compound	symmetry	case	functional	remark	result
monoclinic ZrO2	P21/c	Ce on Zr's site	r2SCAN with HSE06 band edges	further charges may be stable	emission width at 300 K (hole capture at charge -1) 0.63 eV
strontium manganese tungsten oxide Sr2MnWO6	#14	-	r2SCAN+U	-	rms displacement at 298 K (W, a) 0.059 Å; rms displacement at 298 K (W, b) 0.060 Å; rms displacement at 298 K (W, c) 0.061 Å; rms displacement at 298 K (O, a) 0.091 Å; rms displacement at 298 K (O, b) 0.097 Å; rms displacement at 298 K (O, c) 0.094 Å
Cd2HgZnSe3S	Pmm2	-	PET-MAD-S 1.6 (machine-learned potential)	-	lowest optical phonon at the zone centre (negative if imaginary) 24.28 cm⁻¹
NbOs	Pm-3m	-	DFT (r2SCAN)	-	volume 16.0 Å³/atom
magnesium iron chromium oxide MgFe3Cr8O16	#115	-	r2SCAN+U	-	mean electron mass 1.00 m_e
La2RhIn6Sn2	P4/mmm	-	DFT (r2SCAN)	-	computed band gap 0.00 eV
Zr2SOH2Br2	Pm	+3.6% shear strain between [100] and [010]	r2SCAN+D3(BJ)	-	onset of strong absorption (10 per μm) 2.979 eV; reflectance at 589 nm 21.61 %; refractive index at 589 nm 2.737; extinction coefficient at 589 nm 0.000; refractive index at 193 nm 2.131; extinction coefficient at 193 nm 1.756
AmB3F12	#176	-	DFT (r2SCAN)	-	volume 12.7 Å³/atom